Computed values

NaSr5GeSe5 (P2) by DFT-r2SCAN → magnetic moment 0.00 μB per formula unit
Ba2FeNbO6 (Fm-3m, #225) by DFT-PBEsol (remark: not the ground state) → total magnetization 4.86 μB per formula unit
CrSBr (C2/m, #12) by DFT (LDA) (remark: another spin order may be lower) → total magnetic moment 3.0 μB/formula unit
LiMg14InSeS15 (Cm, #8) by DFT-HSE06 → total spin moment per formula unit 0.00 μB
LiGdNiSn (F-43m) by DFT-r2SCAN → magnetic moment 0.00 μB/formula unit
FeCoSi (Pnma) by DFT-PBEsol (remark: doubtful: the run may have ended in a false, metastable or unconverged electronic or spin state) → total magnetization 1.73 μB per formula unit
kagome-staircase Ni3V2O8 by DFT-r2SCAN → magnetic moment 6.00 μB/formula unit
BiFeO3 (R-3c, #167) by AM05+U (remark: other calculations of this phase find no net moment) → magnetic moment per formula unit 5.0 μB
LaZrSb (I4/mmm, #139) by r²SCAN+rVV10 → total magnetization 0.00 μB per formula unit
LaOsIrSi2 (I-4m2) by r²SCAN+rVV10 → total magnetic moment 0.00 μB per formula unit
Cu2Hf2O5 (Immm, #71) by DFT-r2SCAN → total magnetization 0.00 μB per formula unit
YOs4Si2 (P42/mnm, #136) by DFT-r2SCAN → total magnetization per formula unit 0.00 μB
GaVO4 (C2/m, #12) by DFT-r2SCAN → magnetic moment per formula unit 0.00 μB
FeAlB (Cmcm) by DFT-r2SCAN → total magnetic moment 1.5 μB/formula unit
Zr2Fe11Si6 (R-3m) by DFT-r2SCAN → net moment 0.00 μB/formula unit
Lu4B3C4 (C2/m, #12) by DFT-r2SCAN → magnetic moment per formula unit 0.00 μB
CaIrB (P42/mmc, #131) by DFT-PBEsol → total spin moment 0.00 μB per formula unit
CrIrGa2 (Fm-3m, #225) by WC → net magnetic moment 2.93 μB/formula unit
VAsH (Cmmm) by DFT-PBEsol (remark: not the ground state) → magnetic moment 0.00 μB per formula unit
TiCoZnAl4 (P4/mmm, #123) by DFT-r2SCAN → total magnetic moment 0.00 μB per formula unit
CrSCl (P3m1) by r²SCAN+rVV10 (remark: the magnetic order is undecided) → total magnetic moment 3.0 μB/formula unit
Sb2O(SO4)2 (P41212) by DFT-PBEsol → magnetic moment 0.00 μB per formula unit
ScCo2B (Fm-3m, #225) by DFT-PBE → magnetic moment 0.00 μB per formula unit
MoTcP (Pnma, #62) by DFT-r2SCAN → total spin moment 0.00 μB/formula unit
BiIrSe (P213, #198) by r²SCAN+rVV10 → magnetic moment 0.00 μB/formula unit
Na4Mn2Sc3RhO10 (P3m1, #156) by DFT-HSE06 → total magnetic moment 0.00 μB per formula unit
Co2Ge (Pnma, #62) by DFT-r2SCAN → magnetic moment 1.70 μB/formula unit
TlHgInTe4 (I-4, #82) by r²SCAN+rVV10 → total magnetic moment per formula unit 0.00 μB
Pb2FeBiO6 (Fm-3m) by AM05 (remark: another spin order may be lower) → net magnetic moment 2.94 μB per formula unit
NiIn3O6 (R3, #146) by r²SCAN+U → total magnetic moment 1.0 μB/formula unit
CsBaScTe3 (Cmcm) by DFT-PBE → magnetic moment 0.00 μB/formula unit
K2BaBi3O9 (P-3m1, #164) by DFT-r2SCAN → total spin moment per formula unit 0.00 μB